Simulation summary

K3Ir2O6 (R-3) was studied in r2SCAN shifted to the HSE06 gap, where its electronic contribution to the dielectric constant equals 13.4, its double refraction at long wavelengths equals 3.624, its birefringence at 589 nm equals 0.642, its threshold energy for direct absorption of 1 per micrometer equals 1.05 eV and its calculated absorption onset energy minus bandgap equals 0.03 eV. Within DFT-r2SCAN, Rh₃CoY₄ (P4/mmm) is found to have a m(Co) of 1.47 Bohr magnetons. Within DFT-r2SCAN, Ta5Nb4Au (P4/mmm) is found to have a nearest-neighbour bond length d(Ta–Nb) of 2.80 Å and a nearest-neighbour bond length d(Ta–Au) of 2.88 Å. VCa₃O₄ (Cmmm) was studied in HISS (remark: not the ground state), where its calculated bandgap equals 3.46 eV. Within r2SCAN+U, TiFe₂O₄ (C2/c) is found to have a calculated bandgap of 1.30 eV. Experiment gives TiFe2O4 (Fd-3m) a band gap of 2.12 eV. The (101) surface of Bi₂SeS₂ (Immm) (outermost layer a half-occupied layer of Se, subsurface S) was studied in r2SCAN+rVV10, where its outward shift δz of outer Se atoms with respect to mid-slab equals -0.03 Å. Within r2SCAN+rVV10, Ag2MgAlTe4 (I-4) is found to have a ⟨V_Bader⟩(Ag) of 24.9 Å^3, a ⟨V_Bader⟩(Mg) of 7.7 Å^3, a ⟨V_Bader⟩(Al) of 8.6 Å^3 and a ⟨V_Bader⟩(Te) of 45.9 Å^3. Within DFT-r2SCAN, CuSbO3F (P-1) (at 300 K) is found to have an intragrain lattice thermal conductivity along a for a grain size of 100 nm of 5.7 W/m·K, a κ_L along b in a single 100 nm grain of 4.3 W/m·K and a phonon thermal conductivity in the c direction inside one 100 nm grain of 5.4 W/m·K. In₂RhRu (Fm3̄m) was studied in DFT-r2SCAN, where its ⟨V_Bader⟩(Ru) equals 18.0 Å^3, its ⟨V_Bader⟩(Rh) equals 17.9 Å^3 and its ⟨V_Bader⟩(In) equals 14.8 Å^3. Within r2SCAN+rVV10, trigonal magnesium chloride (0001) deposited on cubic aluminum arsenide (110) is found to have a W_sep of 0.150 J/m², a smallest cross-interface atomic separation of 3.53 Å and an interface dipole potential step ΔV of -0.0413 eV. Within r2SCAN+SOC, kesterite SnZnAg₂Te₄ (remark: The undoped crystal's own electrons and holes change the coefficient by 10 μV/K or more up to 10¹⁹ per cm³ at 600 K and up to 10¹⁹ at 900 K, and the second set's often at heavier doping and lower temperature too. Those values, of which some even have their sign reversed, hang on the gap, and on giving electrons and holes the same relaxation time. r2SCAN usually makes a gap too narrow. HSE06 gives these bands a gap of 0.69 eV) is found to have an undoped electrical conductivity over relaxation time along the a axis at 300 K of 0.0032 ×10¹⁸ per Ω m s, an undoped electrical conductivity over relaxation time along the a axis at 600 K of 0.14 ×10¹⁸ per Ω m s, an undoped electrical conductivity over relaxation time along the a axis at 900 K of 0.73 ×10¹⁸ per Ω m s, an intrinsic c-axis conductivity normalised by the relaxation time τ at 300 K of 0.0039 ×10¹⁸ per Ω m s, an intrinsic c-axis conductivity normalised by the relaxation time τ at 600 K of 0.15 ×10¹⁸ per Ω m s and an intrinsic c-axis conductivity normalised by the relaxation time τ at 900 K of 0.68 ×10¹⁸ per Ω m s. PbSnSSe (Pmmn) was studied in DFT-PBEsol (remark: without LO-TO splitting), where its highest optical phonon frequency at Γ equals 188 1/cm. amorphous Al-Ta-Ti-O (cation ratio Al:Ta:Ti = 39:31:30) was studied in r2SCAN+rVV10 (remark: a learned potential made the glass), where its dens. equals 5.29 g cm⁻³. Within DFT-PBEsol, MoZr₂Ge₂ (P4/mbm) (biaxially strained by +3% in the (100) plane, cell otherwise fixed) is found to have a calculated bandgap of 0.00 eV. W₂ZnLa₂Ba₂O₁₂ (R3̄) was studied in DFT-r2SCAN, where its Bader partial charge averaged over Ba sites equals 1.63 e, its Bader partial charge averaged over La sites equals 2.19 e, its Bader partial charge averaged over Zn sites equals 1.39 e, its Bader partial charge averaged over W sites equals 3.08 e and its Bader partial charge averaged over O sites equals -1.27 e. ZnNi₆Mo (Pmm2) was studied in DFT-r2SCAN, where its ρλ figure of merit along the worst transport axis equals 16.8 ×10⁻¹⁶ Ω m².